Computed values

- MnCrO3 [P-1]: r2SCAN+U computed Eg 1.3 eV
- GaAlO3 [R-3]: r2SCAN a 4.869 Å, cell parameter along the c axis 13.24 Å, crystallographic density Dx 5.304 g/cm³, nearest-neighbor distance averaged over all atoms 1.878 Å